Calculated properties

formula	space group	functional	remark	formation energy from the elements [eV atom⁻¹]
LiCa$_{2}$AlSi$_{2}$	P2$_{1}$/m, #11	r2SCAN	-	-0.50
ordered AuIn$_{0.25}$Ga$_{0.25}$Al$_{0.5}$S$_{2}$	Amm2, #38	HSE06	-	-0.52
La$_{6}$Ru$_{2}$Ag	C2/m, #12	r2SCAN	-	-0.28
ScCoPt$_{5}$Sn	P4/mmm, #123	r2SCAN	-	-0.71
Sr$_{3}$Sb$_{2}$O$_{4}$Te$_{2}$	R-3m, #166	HSE06+D3(BJ)	doubtful: it includes the strain energy of another functional's geometry	-1.65
ordered Hg$_{0.25}$Cd$_{0.75}$O	Pmn2$_{1}$, #31	r2SCAN	-	-0.94
ordered Mg$_{0.5}$Cd$_{0.5}$SnO$_{3}$	R3, #146	r2SCAN	-	-2.00
Ca2TaIr4Si3	P-4m2	r2SCAN	-	-0.90